formula  symmetry  theory  distance to the convex hull [meV per atom]  atomization energy per atom [eV atom⁻¹]  density of states at the Fermi level [per eV per atom]  Sommerfeld constant without mass enhancement [mJ/(mol K²)]  crystallographic density Dx [g/cm^3]
P1 Pd3 Sr1  No. 8  r2SCAN meta-GGA  11  4.35  0.28  3.35  7.68
Al2 Cu5 Pd1  No. 55  r2SCAN meta-GGA  41  4.14  0.33  6.24  7.93